Simulation summary

Rb₂CuAuC₄ (space group P4/mmm) / BEEF-vdW / volume: 27 Å³ per atom
ZrWVN2 (space group Cc) / SG4 / volume: 12 Å³ per atom